First-principles data

r2SCAN meta-GGA predicts that CoGaSn (F-43m) has a states at the Fermi level of 0.64 per eV per atom.
r2SCAN meta-GGA gives Ca2AuGa (P21/m) a states at the Fermi level of 0.69 per eV per atom.
r2SCAN meta-GGA predicts that ScPt (Pnma) has a states at the Fermi level of 0.56 per eV per atom.
r2SCAN meta-GGA gives Y4InSn3 (Pmm2) a states at the Fermi level of 0.58 per eV per atom.
r2SCAN meta-GGA predicts that Sr2CaPt4Sb3 (P-4m2) has a states at the Fermi level of 0.45 per eV per atom.
r2SCAN+rVV10 predicts that Sr6Bi2AsSe (P21/c) has a states at the Fermi level of 0.26 per eV per atom.
r2SCAN meta-GGA predicts that V2RhIr5 (Amm2) has a states at the Fermi level of 0.38 per eV per atom.
r2SCAN meta-GGA predicts that NiRh6Pd (C2/m) has a states at the Fermi level of 1.19 per eV per atom.
r2SCAN meta-GGA predicts that dhcp Al (P63/mmc) has a states at the Fermi level of 0.35 per eV per atom.
r2SCAN meta-GGA gives WNi2Rh3 (Cmmm) a states at the Fermi level of 0.78 per eV per atom.
r2SCAN meta-GGA gives Ba2Pd6AuSi (C2/m) a states at the Fermi level of 0.32 per eV per atom.
r2SCAN meta-GGA gives La2PdCu3Sb4 (P-4m2) a states at the Fermi level of 0.21 per eV per atom.